Simulation summary

ZrSi2-type hafnium disilicide | RPA on RPBE's orbitals, for r2SCAN+rVV10's lowest face | surface formation energy calculated within the random-phase approximation (RPA) 1.59 J/m^2